Calculated properties

We ran PET-OMat-S (machine-learned potential) on Y2PtGe [#38] and found that its volume of the conventional unit cell is 182.3 Å³ and its number of atoms in the cell is 8. When Mo2V2Se3Te5 [#6] is calculated with PBE+D3(BJ), the volume of the conventional unit cell (12 atoms) is 261.8 Å³ and the volume per atom is 21.82 Å³. When K3Pb2Cl8 [P-1] is calculated with r2SCAN+rVV10, the volume of the conventional unit cell (13 atoms) is 473.9 Å³. When LaY2Te3 [#164] is calculated with r2SCAN+rVV10, the volume of the conventional unit cell (6 atoms) is 182.7 Å³ and the volume per atom is 30.45 Å³. When KLi2P [#59] is calculated with LAK, the volume of the conventional unit cell is 170.8 Å³, the number of atoms in the cell is 8 and the volume per atom is 21.35 Å³. We ran PET-OMat-S (machine-learned potential) on Mg4La4Zn3CdIn4 [#215] and found that its volume of the conventional unit cell is 405.4 Å³, its number of formula units Z is 1 and its volume per atom is 25.34 Å³. When AgCuO [#67] is calculated with PBE, the volume of the conventional unit cell (Z = 4) is 190.1 Å³ and the volume per atom is 15.84 Å³. We ran r2SCAN+rVV10 on BaSF [#64] and found that its volume of the conventional unit cell (Z = 8) is 561.6 Å³. When Ti2Zn [P63/mmc] is calculated with r2SCAN (remark: doubtful: a missing or small moment may come from starting with too little spin, or none), the volume of the conventional unit cell (Z = 2) is 95.74 Å³. We ran r2SCAN on Zr2Cu7 [#12] and found that its volume of the conventional unit cell (18 atoms) is 247.5 Å³. When KTl2AuO2 [#58] is calculated with r2SCAN+rVV10, the volume of the conventional unit cell is 267.4 Å³, the number of atoms in the cell is 12 and the volume per atom is 22.28 Å³. When Tl2MnSnTe4 [#121] is calculated with r2SCAN, the volume of the conventional unit cell is 533.6 Å³, the number of formula units Z is 2 and the volume per atom is 33.35 Å³. We ran r2SCAN on TiIrCu2 [#123] and found that its volume of the conventional unit cell (Z = 1) is 52.69 Å³. When Ca2BN2Cl [Pnma] is calculated with PBEsol, the volume of the conventional unit cell is 398.2 Å³, the number of formula units Z is 4 and the volume per atom is 16.59 Å³. We ran r2SCAN+rVV10 on BPH4 [#38] and found that its volume of the conventional unit cell is 119.5 Å³ and its number of formula units Z is 2. We ran SG4 on ordered Cs0.375Na0.625Te [#8] (remark: doubtful: the cells may differ in a second way, such as a distortion that only some of them made, so their differences needn't come from the stated change) and found that its volume of the conventional unit cell is 1189 Å³ and its number of atoms in the cell is 32.